Calculated properties

HSE06 + SOC run on BaCa4Te5 (No. 12), electron transport finished: S at carrier concentration 1e+18 cm⁻³ and T = 300 K = -478 uV/K, S at carrier concentration 1e+19 cm⁻³ and T = 300 K = -284 uV/K, S at carrier concentration 1e+20 cm⁻³ and T = 300 K = -115 uV/K, S at carrier concentration 1e+21 cm⁻³ and T = 300 K = -27 uV/K
r2SCAN+rVV10 run on chalcopyrite CdGeP2 (No. 122) finished: median energy of optical transitions = 4.039 eV
r²SCAN run on Au2O3 (No. 43) finished: mean Bader atomic volume of gold = 16.6 Å^3, mean Bader atomic volume of oxygen = 11.0 Å^3
r²SCAN run on Hf4AlSi4 (C2/m), (001) surface, ending in half a plane of Al over HfSi finished: surface formation energy = 1.59 J/m²
r²SCAN run on Sr2Pd4SnAs3 (P-4m2) finished: DOS at the Fermi level = 0.56 per eV per atom
HSE run on NaAg5Cl12 (No. 2) finished: calculated energy band gap = 0.65 eV
r²SCAN run on Y4MgZn2Al (No. 166) finished: magnitude of the Zn quadrupole coupling constant = 1.95 MHz, highest nuclear quadrupole resonance frequency of zinc = 0.585 MHz, zz component of the Al electric-field-gradient tensor in its principal axis system = 0.09 ×10²¹ V/m², (V_xx − V_yy)/V_zz at the Al site = 0.00, magnitude of the Al quadrupole coupling constant = 0.314 MHz, highest nuclear quadrupole resonance frequency of aluminum = 0.094 MHz
r2SCAN+rVV10 run on Rb3InSe3 (No. 12) finished: convex hull distance ΔE_hull = 0.0 meV per atom, crystal binding energy relative to isolated atoms = 3.14 eV atom⁻¹, volumetric mass density = 3.90 g/cm3
HSE run on K2Pb(OH)6 (No. 148) finished: calculated E_g^dir = 3.82 eV
SevenNet-l3i5 (machine-learned potential) run on SrS3 (No. 41), (001)-plane biaxial strain: +1.2% (remark: doubtful: it relaxed to a cell whose proportions differ from the given one's by over 8%) finished: strain-induced change in total energy = 1.009 meV per atom, average of the two in-plane principal stresses (tension taken as positive) = 0.520 GPa
r²SCAN run on MnPd4Al (No. 12) finished: nearest-neighbour Pd–Al distance = 2.56 Å, nearest-neighbour Mn–Pd distance = 2.62 Å
r²SCAN run on SrLa2Pd2 (P4/mbm) finished: magnitude of the La quadrupole coupling constant = 43.1 MHz, highest nuclear quadrupole resonance frequency of lanthanum = 9.18 MHz, zz component of the Pd electric-field-gradient tensor in its principal axis system = -4.96 ×10²¹ V/m², (V_xx − V_yy)/V_zz at the Pd site = 0.47, magnitude of the Pd quadrupole coupling constant = 79.1 MHz, highest nuclear quadrupole resonance frequency of palladium = 22.8 MHz
GGA-PBEsol run on Cs2RbScF6(110) slab (No. 225), 6.6-Å-thick slab finished: surface EA = 1.39 eV
r²SCAN run on Mg3W2Al18 (No. 227) finished: stiffness coefficient c11 = 181 GPa, stiffness coefficient c12 = 60.4 GPa, stiffness coefficient c44 = 72.7 GPa
r2SCAN+rVV10 run on ErSc2In3Se6 (C2/m) finished: nearest-neighbour Sc–Se distance = 2.72 Å, nearest-neighbour Er–Se distance = 2.80 Å, nearest-neighbour In–Se distance = 3.18 Å
r2SCAN+rVV10 run on SbAsTe3 (C2/m) finished: volumetric mass density = 6.12 g/cm3, energy relative to competing phases = 16 meV per atom, crystal binding energy relative to isolated atoms = 2.73 eV atom⁻¹